DFT results

zinc-blende ZnTe(100) with an orthorhombic FeAl<sub>3</sub>Si<sub>2</sub>(001) overlayer by r2SCAN+rVV10 with HSE06 band edges (remark: this method failed a lab check: a barrier's change between two metals on one substrate) → n-SBH 0.659 eV, p-SBH 1.37 eV
zinc-blende AlSb(110) with an α-V<sub>3</sub>S(100) overlayer by r2SCAN+rVV10 with HSE06 band edges (remark: this method failed a lab check: a barrier's change between two metals on one substrate) → n-SBH 0.76 eV, p-SBH 0.79 eV
TiSb deposited on Si(001) by r2SCAN with HSE06 band edges (remark: this method failed its lab check) → n-SBH 0.40 eV, p-SBH 0.72 eV
TaMoN deposited on O-terminated diamond(001) by r2SCAN with HSE06 band edges (remark: this method failed its lab check) → n-SBH 3.38 eV, p-SBH 1.92 eV
film of Cu(001) on diamond-structured C(001) by r2SCAN+rVV10 with HSE06 band edges → n-SBH 4.41 eV
single-layer GaSe supported on TiTe<sub>2</sub> by r2SCAN+rVV10 with HSE06 band edges (remark: this method failed a lab check: a barrier's change between two contacts, against spectra) → n-SBH 1.547 eV, p-SBH 1.441 eV
P<sub>2</sub>Ti<sub>2</sub>O<sub>9</sub> on a 4H-SiC substrate by r2SCAN with hybrid band edges (remark: a learned potential made the glass; this method failed a lab check: barrier for electrons) → CBO (P<sub>2</sub>Ti<sub>2</sub>O<sub>9</sub> relative to 4H-SiC) 0.989 eV
single-layer ZrNCl supported on Tl(10-10) by r2SCAN+rVV10 with HSE06 band edges (remark: this method failed a lab check: a barrier's change between two contacts, against spectra) → n-SBH 0.137 eV, p-SBH 2.744 eV